Simulation summary

## CePaN2Te (I4mm)
r²SCAN results
effective density of states in the valence band at 300 K: 3.1e+21 per cm³
separation of the two highest valence bands in the VBM spin channel: 1.26 eV
magnitude of the VBM offset between spin channels: 1.31 eV